Simulation summary

At the mBJ level, wurtzite magnesium selenide (+2.4% biaxial strain in the (11-20) plane) shows a computed VBM–CBM gap of 3.83 eV. In experiments on unstrained MgSe (zincblende, F-43m), the band gap is 4.0 eV.

According to HSE06, Sr2CuMnO3S [P4/nmm] has a Nv at room temperature of 1.3e+20 per cm³.

At the r²SCAN level, rhombohedral B₂GaO₆Sc [R-3] (at 600 K) shows an intragranular κ_lat along the a axis (grain size 100 nm) of 6.0 W/m-K, a b-axis lattice thermal conductivity of a single 100 nm grain of 6.0 W/m-K and a grain-interior phonon thermal conductivity parallel to c at 100 nm grain size of 4.4 W/m-K.

According to r²SCAN, trigonal BPPd₆ [P-31c] has an electric field gradient Vzz at B of 0.16 ×10²¹ V/m², an electric field gradient asymmetry η at the boron nucleus of 0.00, a B quadrupolar coupling constant CQ (absolute value) of 0.157 MHz, a highest NQR transition frequency for B of 0.078 MHz, an electric field gradient Vzz at P of 1.27 ×10²¹ V/m² and an electric field gradient asymmetry η at the phosphorus nucleus of 0.00.

At the r2SCAN+rVV10 level, orthorhombic ordered HgS₀.₂₅Se₀.₇₅ [Pmn2₁] shows a computed HOMO-LUMO gap of 0.000 eV.

According to r2SCAN+rVV10, rhombohedral scandium iodide [R-3] (remark: without LO-TO splitting) has a top zone-centre optical mode of 256 1/cm.

At the r2SCAN + SOC level, holes in BaSrAs2 [P-62m] (remark: The undoped crystal's own electrons and holes change the coefficient by 10 μV/K or more up to 10¹⁸ per cm³ at 600 K and up to 10¹⁹ at 900 K, and the second set's often at heavier doping and lower temperature too. Those values, of which some even have their sign reversed, hang on the gap, and on giving electrons and holes the same relaxation time. r2SCAN usually makes a gap too narrow. HSE06 gives these bands a gap of 0.82 eV) shows a Seebeck coefficient S at T = 900 K and doping concentration 1e+18 cm⁻³ of -262 μV/K, a Seebeck coefficient S at T = 900 K and doping concentration 1e+19 cm⁻³ of 51 μV/K, a Seebeck coefficient S at T = 900 K and doping concentration 1e+20 cm⁻³ of 246 μV/K and a Seebeck coefficient S at T = 900 K and doping concentration 1e+21 cm⁻³ of 102 μV/K.

At the r2SCAN+rVV10 level, C18H18O6Zn [C2] shows an elastic stiffness C44 of 15.4 GPa, an elastic stiffness C55 of 5.8 GPa, an elastic stiffness C66 of 3.1 GPa, an elastic stiffness C15 of 1.9 GPa, an elastic stiffness C25 of 0.1 GPa and an elastic stiffness C35 of 0.2 GPa.